DFT results

Crystal & Space group & Method & Volume of the crystal at the calculated melting point, by ab initio dynamics [Å³ per atom] \\
\hline
orthorhombic Bi5Pd6Ca3 & Immm, no. 71 & ab initio molecular dynamics (r2SCAN, at a learned potential's melting point) & 23.90 \\